SevenNet-0 (machine-learned potential) gives rock-salt hafnium(III) nitride [#225] (-3% uniaxial strain along [001], other dimensions held) a wavenumber of the lowest-lying optical phonon at the Brillouin zone centre (negative if imaginary) of 344.2 1/cm.

PBEsol predicts that RhPtAl2 [#123] has a wavenumber of the lowest-lying optical phonon at the Brillouin zone centre (negative if imaginary) of 104.2 1/cm.

PBEsol predicts that ordered Ga0.5Al0.5P [#115] has a wavenumber of the lowest-lying optical phonon at the Brillouin zone centre (negative if imaginary) of 116.5 1/cm, a mean κ_lat (T = 300 K) of 47.04 W m⁻¹ K⁻¹, a lattice thermal conductivity κ⊥ (normal to c) at 300 K of 50.20 W m⁻¹ K⁻¹, a c-axis κ_lat at 300 K of 40.72 W m⁻¹ K⁻¹ and a mean phonon thermal conductivity κph at 300 K, excluding phonon-isotope scattering of 48.13 W m⁻¹ K⁻¹.

PBEsol gives NiCu2In [#216] a wavenumber of the lowest-lying optical phonon at the Brillouin zone centre (negative if imaginary) of 151.7 1/cm.

r2SCAN predicts that Hf2TiC3 [P-3m1] has a wavenumber of the lowest-lying optical phonon at the Brillouin zone centre (negative if imaginary) of 120.5 1/cm.

PET-OMat-S (machine-learned potential) predicts that Ta2MoN3 [#174] has a wavenumber of the lowest-lying optical phonon at the Brillouin zone centre (negative if imaginary) of 145.3 1/cm.

PET-MAD-S 1.6 (machine-learned potential) predicts that CaGeN2 [#166] has a wavenumber of the lowest-lying optical phonon at the Brillouin zone centre (negative if imaginary) of 151.3 1/cm.

PBE predicts that PbTe [P63/mmc] (-4.5% biaxial strain in the (0001) plane, other dimensions held) has a wavenumber of the lowest-lying optical phonon at the Brillouin zone centre (negative if imaginary) of 48.99 1/cm.